In2TeCl (Pmmn, #59) by r2SCAN+rVV10 → interband ε2 (3 eV) 10, interband ε2 (5 eV) 7.0
strontium silver fluoride (SrAg2F8) (I-4, #82) by DFT-r2SCAN → electron effective mass 16.00 m_e
Ag2Al2TeS3 (C2, #5), vacancy on the Al sublattice (V(Al)) by DFT-HSE06 (remark: further charges may be stable) → transition level above valence band (-2/-3) 1.85 eV, transition level below conduction band (-2/-3) 0.75 eV
Ti-Ir-Cu compound TiIr2Cu (P4/mmm, #123) by DFT-PBEsol → volume 13.5 Å³/atom
In3P2Sb (Imm2, #44) by PET-MAD-S 1.6 (machine-learned potential) → elastic Debye temperature 244.7 K
monoclinic As2Te3 by HSE06 + SOC → undoped conductivity over relaxation time (best conducting, 300 K) 7.9e-05 ×10¹⁸ per Ω m s, undoped conductivity over relaxation time (best conducting, 600 K) 0.056 ×10¹⁸ per Ω m s, undoped conductivity over relaxation time (best conducting, 900 K) 0.65 ×10¹⁸ per Ω m s, undoped conductivity over relaxation time (second, 300 K) 3.5e-05 ×10¹⁸ per Ω m s, undoped conductivity over relaxation time (second, 600 K) 0.025 ×10¹⁸ per Ω m s, undoped conductivity over relaxation time (second, 900 K) 0.30 ×10¹⁸ per Ω m s
Hf-Ir-Al compound Hf2Ir3Al (P6_3/mmc, #194) by DFT-r2SCAN → interband ε2 (0.5 eV) 59, interband ε2 (0.75 eV) 41, interband ε2 (1 eV) 27, interband ε2 (1.25 eV) 35, interband ε2 (1.5 eV) 36, interband ε2 (2 eV) 22
Cu2HgO4 (I41/a) by DFT-r2SCAN → elastic constant (C11) 172 GPa, elastic constant (C12) 104 GPa, elastic constant (C13) 120 GPa, elastic constant (C33) 292 GPa, elastic constant (C44) 54.0 GPa, elastic constant (C66) 29.8 GPa